Formula & Space group & Theory & Result \\
\hline
Mg1 Pd2 Y1 & Fm-3m & SCAN+rVV10 & volume of the conventional unit cell (Z = 4) 296.2 Å³; volume per atom 18.51 Å³ \\
AlScIn2N4 & I-4m2 & r2SCAN & volume of the conventional unit cell 182.2 Å³; number of formula units Z 2; volume per atom 11.39 Å³ \\
C38-type manganese aluminum germanide & - & SevenNet-0 (machine-learned potential) & volume of the conventional unit cell (Z = 2) 90.35 Å³ \\
HfZr2N3 & C2/c & SevenNet-l3i5 (machine-learned potential) & volume of the conventional unit cell 289.4 Å³; number of atoms in the cell 24; volume per atom 12.06 Å³ \\